First-principles data

crystal, symmetry, functional, result
PdAu3In2, "C2/m, monoclinic", r2SCAN, energy above the convex hull 76 meV/atom; cohesive energy 3.42 eV atom⁻¹; total DOS at the Fermi energy 0.28 per eV per atom; unrenormalised electronic heat capacity coefficient 3.96 mJ/(mol K²); density ρ 13.61 g cm⁻³; formation energy per atom including spin-orbit coupling -0.221 eV atom⁻¹
RhIn2, "Fm-3m, cubic", PBEsol+DMFT, γ 3.738 mJ/(mol K²)